## YRh$_3$(0001) slab (R$\bar{3}$m), slab: large
BEEF-vdW, on RPBE's structures results
adsorption energy of H by BEEF-vdW: -0.59 eV
adsorption energy of CH3 by BEEF-vdW: 0.01 eV
adsorption energy of H less that of CH3 by BEEF-vdW: -0.60 eV